Simulation summary

We ran PET-MAD-S 1.6 (machine-learned potential) on orthorhombic Al3 Ga1 N4 (Pmm2) and found that its volume of the unit cell is 85.41 Å³ and its number of formula units Z is 1. When Li2PaSe3 (Immm) is calculated with r²SCAN+rVV10, the volume of the unit cell is 274.7 Å³ and the number of atoms in the cell is 12.